Calculated properties

| formula | space group | functional | result |
|---|---|---|---|
| Ga3Nb3N8 | P-6 | DFT (LDA) | unit cell volume 196.9 Å³; number of atoms in the cell 14 |
| V4WRu | #123 | DFT (r2SCAN) | unit cell volume 81.68 Å³; number of atoms in the cell 6 |
| MgLa2CoAu | #123 | DFT (r2SCAN) | unit cell volume 129.2 Å³; number of atoms in the cell 5 |
| β-NiZn | #221 | DFT (r2SCAN) | unit cell volume (Z = 1) 23.24 Å³; volume per atom 11.62 Å³ |